DFT results

We ran BLYP on intermetallic RuPtNi3Al5 (P4mm) and found that its electronic density of states near the Fermi level (within about 0.2 eV) is 0.391 states/eV per atom.